We ran HSE06+SOC on Ba2HfS4 (I4/mmm) and found that its undoped Seebeck coefficient at 900 K is -658 μV K⁻¹.

When SrAgScS3 (P21/m) is calculated with HSE06+SOC, the Seebeck coefficient α without doping (second most conductive axis, T = 900 K) is -781 μV K⁻¹ and the thermoelectric power of the undoped crystal along its least conducting principal axis at 900 K is -404 μV K⁻¹.